DFT results

Task: estimate the r2SCAN+rVV10 result for La2 O7 Pd2 (space group No. 227).
Answer: cell volume 1150 Å³, number of atoms in the cell 88 and volume per atom 13.07 Å³